Calculated properties

We ran r2SCAN+rVV10 on TiRe(100) on top of Ca3BiN(100) (remark: this method failed a lab check: work of separation) and found that its separation work is 2.19 J m-2.
When Pd2B(101) on top of CuAlS2(101) is calculated with r2SCAN+rVV10 (remark: this method failed a lab check: work of separation), the separation work is 1.28 J m-2.